DFT results

1. CsMgMnBi2 in I-4m2: r2SCAN bulk modulus 20 GPa